Simulation summary

an optimally tuned hybrid (PBE-based, with a spin-orbit correction) predicts that orthorhombic RbSb (P212121) has a calculated lowest direct band gap minus fundamental band gap from the optimally tuned hybrid of 0.00 eV.
an optimally tuned hybrid (PBE-based, with a spin-orbit correction) predicts that triclinic RbI2 (P-1) has a calculated lowest direct band gap minus fundamental band gap from the optimally tuned hybrid of 0.00 eV.
an optimally tuned hybrid (PBE-based) gives beta-Li3PO4 (Pmn21) a calculated lowest direct band gap minus fundamental band gap from the optimally tuned hybrid of 0.13 eV, a tuned fraction of short-range exact exchange of 38.3 % and a ⟨r²⟩ − ⟨r⟩² of the Wannier function used for tuning of 1.80 Å².
an optimally tuned hybrid (PBE-based, with a spin-orbit correction) predicts that rhombohedral Tl(IO3)3 (R-3) has a calculated lowest direct band gap minus fundamental band gap from the optimally tuned hybrid of 0.04 eV.
an optimally tuned hybrid (PBE-based, with a spin-orbit correction) gives cubic Hg3S2I2 (I213) a calculated lowest direct band gap minus fundamental band gap from the optimally tuned hybrid of 0.04 eV.
an optimally tuned hybrid (PBE-based, with a spin-orbit correction) gives K6CdO4 (P63mc) a calculated lowest direct band gap minus fundamental band gap from the optimally tuned hybrid of 0.01 eV.
an optimally tuned hybrid (PBE-based, with a spin-orbit correction) predicts that rhombohedral AgNO3 (R3c) has a calculated lowest direct band gap minus fundamental band gap from the optimally tuned hybrid of 0.18 eV.
an optimally tuned hybrid (PBE-based) predicts that cubic CaMgNiH4 (P213) has a calculated lowest direct band gap minus fundamental band gap from the optimally tuned hybrid of 0.11 eV, a tuned fraction of short-range exact exchange of 13.1 % and a ⟨r²⟩ − ⟨r⟩² of the Wannier function used for tuning of 2.72 Å².
an optimally tuned hybrid (PBE-based, with a spin-orbit correction) gives monoclinic Sr2LuNbO6 (P21/c) a calculated lowest direct band gap minus fundamental band gap from the optimally tuned hybrid of 0.00 eV.
an optimally tuned hybrid (PBE-based) predicts that dolomite CaMg(CO3)2 (R-3) has a calculated lowest direct band gap minus fundamental band gap from the optimally tuned hybrid of 0.53 eV, a tuned fraction of short-range exact exchange of 36.6 % and a ⟨r²⟩ − ⟨r⟩² of the Wannier function used for tuning of 1.61 Å².
an optimally tuned hybrid (PBE-based, with a spin-orbit correction) predicts that distorted antiperovskite Ca3AsN has a calculated lowest direct band gap minus fundamental band gap from the optimally tuned hybrid of 0.00 eV.
an optimally tuned hybrid (PBE-based, with a spin-orbit correction) gives Li5CuS3 (I-4m2) a calculated lowest direct band gap minus fundamental band gap from the optimally tuned hybrid of 0.16 eV.
an optimally tuned hybrid (PBE-based, with a spin-orbit correction) gives tetragonal ordered Mg0.6Zn0.4O (I4/mmm) a calculated lowest direct band gap minus fundamental band gap from the optimally tuned hybrid of 0.90 eV.
an optimally tuned hybrid (PBE-based, with a spin-orbit correction) predicts that anti-Ruddlesden-Popper Ca4Sb2O has a calculated lowest direct band gap minus fundamental band gap from the optimally tuned hybrid of 0.31 eV.
an optimally tuned hybrid (PBE-based, with a spin-orbit correction) gives tetragonal SrAcAlO4 (I4mm) a calculated lowest direct band gap minus fundamental band gap from the optimally tuned hybrid of 0.13 eV.
an optimally tuned hybrid (PBE-based, with a spin-orbit correction) predicts that monoclinic CuC4N3 (Cc) has a calculated lowest direct band gap minus fundamental band gap from the optimally tuned hybrid of 0.06 eV.
an optimally tuned hybrid (PBE-based, with a spin-orbit correction) gives monoclinic Sc3Ga5O12 (Pc) a calculated lowest direct band gap minus fundamental band gap from the optimally tuned hybrid of 0.00 eV.
an optimally tuned hybrid (PBE-based, with a spin-orbit correction) gives rhombohedral CaCdO2 (R-3m) a calculated lowest direct band gap minus fundamental band gap from the optimally tuned hybrid of 0.57 eV.
an optimally tuned hybrid (PBE-based, with a spin-orbit correction) predicts that ilmenite-type LiNbO3 (R-3) has a calculated lowest direct band gap minus fundamental band gap from the optimally tuned hybrid of 0.00 eV.
an optimally tuned hybrid (PBE-based, with a spin-orbit correction) predicts that tetragonal ordered Mg0.5Zn0.5Te (I-42d) has a calculated lowest direct band gap minus fundamental band gap from the optimally tuned hybrid of 0.00 eV.
an optimally tuned hybrid (PBE-based, with a spin-orbit correction) gives Cu2Mg2Se3 (R-3m) a calculated lowest direct band gap minus fundamental band gap from the optimally tuned hybrid of 0.18 eV.
an optimally tuned hybrid (PBE-based, with a spin-orbit correction) predicts that cubic Rb2AgAsCl6 (Fm-3m) has a calculated lowest direct band gap minus fundamental band gap from the optimally tuned hybrid of 1.25 eV.
an optimally tuned hybrid (PBE-based, with a spin-orbit correction) gives orthorhombic CsInSCl2 (Pnma) a calculated lowest direct band gap minus fundamental band gap from the optimally tuned hybrid of 0.06 eV.
an optimally tuned hybrid (PBE-based, with a spin-orbit correction) gives pyrochlore Y2Ti2O7 a calculated lowest direct band gap minus fundamental band gap from the optimally tuned hybrid of 0.00 eV.
an optimally tuned hybrid (PBE-based, with a spin-orbit correction) gives orthorhombic BaAl2S4 (Ama2) a calculated lowest direct band gap minus fundamental band gap from the optimally tuned hybrid of 0.03 eV.
an optimally tuned hybrid (PBE-based, with a spin-orbit correction) predicts that monoclinic Ag2HgS2 (C2/m) has a calculated lowest direct band gap minus fundamental band gap from the optimally tuned hybrid of 0.11 eV.
an optimally tuned hybrid (PBE-based, with a spin-orbit correction) gives Na2GeN2 (Ibam) a calculated lowest direct band gap minus fundamental band gap from the optimally tuned hybrid of 0.30 eV.
an optimally tuned hybrid (PBE-based, with a spin-orbit correction) predicts that rhombohedral LaGaO3 has a calculated lowest direct band gap minus fundamental band gap from the optimally tuned hybrid of 0.11 eV.
an optimally tuned hybrid (PBE-based, with a spin-orbit correction) predicts that trigonal HfSn2S6 (P-3m1) has a calculated lowest direct band gap minus fundamental band gap from the optimally tuned hybrid of 0.58 eV.
an optimally tuned hybrid (PBE-based, with a spin-orbit correction) gives orthorhombic SbF3 (Aea2) a calculated lowest direct band gap minus fundamental band gap from the optimally tuned hybrid of 0.42 eV.
an optimally tuned hybrid (PBE-based, with a spin-orbit correction) gives monoclinic Tl4SiS4 (Cc) a calculated lowest direct band gap minus fundamental band gap from the optimally tuned hybrid of 0.28 eV.
an optimally tuned hybrid (PBE-based, with a spin-orbit correction) predicts that cubic ordered Mg0.75Zn0.25O (Pm-3m) has a calculated lowest direct band gap minus fundamental band gap from the optimally tuned hybrid of 1.04 eV.